DFT-PBEsol predicts that Sr3In intermetallic (P4/mmm, tetragonal) has a Debye temperature from elastic wave velocities of 159.6 K.
DFT-r2SCAN gives TaNb14Rh intermetallic (P4/mmm, tetragonal) a bulk modulus K of 185 GPa.
r²SCAN+rVV10 predicts that a TiAl3 (112)/SiC (110) [F-43m] junction has a shortest interfacial contact distance of 2.04 Å and an interface dipole of -0.82 eV.
DFT-r2SCAN gives Ca2IrZn intermetallic (Amm2, orthorhombic) an elastic constant C44 of 28.8 GPa, an elastic constant C55 of 24.7 GPa and an elastic constant C66 of 29.2 GPa.
r²SCAN+rVV10 predicts that rubidium tin antimonide (Rb2SnSb) (Pbcm, orthorhombic) has a DOS at E_F with SOC of 0.12 per eV per atom.
GFN1-xTB (tight binding) gives Nb7Au intermetallic (P4/mmm, tetragonal) a C44 of 63.14 GPa, a VRH Poisson's ratio of 0.348, a polycrystalline P-wave velocity of 4.129 km/s, a S-wave velocity of the polycrystalline material of 1.994 km/s and a Debye temperature from elastic wave velocities of 255.2 K.
rVV10 gives Y2ZrN2 (R-3m) a calculated VBM–CBM gap of 0.00 eV.
DFT-r2SCAN predicts that Ir2Se3 (R-3c) has a calculated VBM–CBM gap of 0.63 eV.
r²SCAN+rVV10 gives amorphous SrTiO3 (remark: a learned potential made the glass) a ρ of 4.22 g cm⁻³.
r²SCAN, against HSE06's band edges predicts that substitutional Zn on the Bi site in Bi2Ge3O9 (P6_3/m, hexagonal) has an acceptor transition level relative to the valence band maximum of 0.93 eV, a depth ΔE of the deepest defect level from the closer of E_c and E_v of 0.93 eV, a defect luminescence band maximum of 2.00 eV and a classical capture barrier height in the configuration coordinate diagram of 0.63 eV.
DFT-r2SCAN predicts that a Sr3Ca/Al2O3 gate stack (remark: a learned potential made the glass) has a work function Φ of the detached electrode of 2.585 eV.
DFT-r2SCAN gives a small electron polaron in MgZnSeS (P3m1, trigonal) (remark: no self-trapped carrier was found) a self-trapping energy E_ST of 0.00 eV.
DFT-r2SCAN gives a neutral Nb monovacancy in cobalt niobium sulfide (CoNb3S6) (P6_322, hexagonal) (Wyckoff position 2a at (0, 0, 0), Nb-rich limit) a formation energy before geometry optimization of 5.61 eV.
r²SCAN+rVV10 shifted to the HSE06 gap predicts that rubidium potassium mercury oxide (RbKHgO) (Imm2, orthorhombic) has a calculated offset of the absorption onset above the band gap of 0.57 eV, a direct absorption onset at α = 10 μm⁻¹ of 1.76 eV and an ideal solar cell efficiency for a 0.5 μm thick absorber with direct absorption only of 16.7 %.
MACE-MPA-0 (machine-learned potential) predicts that LiCdInSe3 (Cm) (+1% biaxial strain in the (010) plane) has an atomic volume of 28.3 Å3/atom.
PET-OMat-S (machine-learned potential) gives V2MoSn intermetallic (Ama2, orthorhombic) (biaxially strained by -0.75% in the (010) plane) an E_strain of 1.559 meV per atom and a mean biaxial stress (tension positive) of -2.044 GPa.